YTiFe11C (Imm2)
functional: r2SCAN
computed band gap: 0.00 eV

Mg3Ni2Ge2 (Pbcm)
functional: r2SCAN
states at the Fermi level per eV per atom of its element (Ni 3d): 0.31
states at the Fermi level per eV per atom of its element (Ge 4s): 0.035
states at the Fermi level per eV per atom of its element (Ge 4p): 0.32